DFT results

Sn5S2Br6 (C2/m, No. 12); r2SCAN+rVV10; E_f -0.7 eV atom⁻¹
Na2NbVO6 (R3, No. 146); PBEsol; E_f -2.4 eV atom⁻¹